DFT results

[r2SCAN] MgLa2FeO6 in R-3: volume of the conventional unit cell (hexagonal axes) = 345.0 Å³, number of formula units Z = 3
[PBE+D3(BJ)] tetragonal Sn₃MgO₄ (tin magnesium oxide) in No. 99: volume of the conventional unit cell (Z = 1) = 137.4 Å³
[r2SCAN] hexagonal Fe-Ir compound Fe₃Ir in No. 187: volume of the conventional unit cell = 51.64 Å³, number of formula units Z = 1, volume per atom = 12.91 Å³
[r2SCAN] Y2Ir3Al in R-3m: volume of the conventional unit cell (hexagonal axes, 18 atoms) = 320.8 Å³
[PBEsol] rhombohedral Ag₄CaPSb in No. 160: volume of the conventional unit cell (hexagonal axes) = 414.4 Å³, number of formula units Z = 3
[r2SCAN] CuAgSn4 in C2/c: volume of the conventional unit cell (Z = 4) = 571.4 Å³, volume per atom = 23.81 Å³
[LDA] NbAl in Cmmm: volume of the conventional unit cell (Z = 2) = 64.10 Å³
[r2SCAN] trigonal Cu-In-Sn-Bi compound Cu₃In₃SnBi₂ in No. 156: volume of the conventional unit cell = 208.0 Å³, number of formula units Z = 1
[r2SCAN] rhombohedral Zr-W-Os compound Zr₂WOs₃ in No. 166: volume of the conventional unit cell (hexagonal axes) = 309.6 Å³, number of atoms in the cell = 18
[r2SCAN] monoclinic Ge₅Si₆Sn₃ in No. 8: volume of the conventional unit cell = 663.5 Å³, number of formula units Z = 2
[r2SCAN] monoclinic Na₃TbHfO₅ (sodium terbium hafnium oxide) in No. 12: volume of the conventional unit cell (120 atoms) = 1559 Å³
[PBEsol] tetragonal Co₂Fe₃MnSiSn in No. 115: volume of the conventional unit cell = 93.20 Å³, number of atoms in the cell = 8
[PBEsol] monoclinic PdTe₅ (palladium telluride) in No. 10: volume of the conventional unit cell (Z = 1) = 166.0 Å³
[HSE06] tetragonal Ge₂HfO₆ in No. 136: volume of the conventional unit cell (Z = 2) = 186.5 Å³
[SCAN] monoclinic Cs₂Ge₃S₈Zn in No. 14 (remark: it relaxed far from the starting structure): volume of the conventional unit cell (56 atoms) = 1589 Å³
[r2SCAN] cubic Ti-Li compound TiLi₃ in No. 221: volume of the conventional unit cell (4 atoms) = 72.25 Å³
[HSEsol] Sillén X1 phase BaBiBrO₂: volume of the conventional unit cell (20 atoms) = 447.0 Å³
[r2SCAN] orthorhombic La-Mg-Sn compound LaMgSn in No. 62: volume of the conventional unit cell (Z = 4) = 340.6 Å³
[r2SCAN] primitive-mixed CuAu CZTS: volume of the conventional unit cell (8 atoms) = 158.5 Å³
[HSE06] tetragonal Nb₂As (niobium arsenide) in No. 139: volume of the conventional unit cell (12 atoms) = 203.6 Å³, volume per atom = 16.97 Å³
[PET-MAD-S 1.6+D3(BJ) (machine-learned potential)] monoclinic Cd₅S₃Se₂ in No. 8: volume of the conventional unit cell = 525.1 Å³, number of atoms in the cell = 20, volume per atom = 26.26 Å³
[PBEsol+D3(BJ)] Cd2ZnSSe2 in P3m1: volume of the conventional unit cell = 148.8 Å³, number of atoms in the cell = 6
[LDA] rhombohedral CHfNNb in No. 160: volume of the conventional unit cell (hexagonal axes, Z = 3) = 132.9 Å³
[PET-OMAD-S (machine-learned potential)] tetragonal Se₅SiW in No. 107: volume of the conventional unit cell (14 atoms) = 556.2 Å³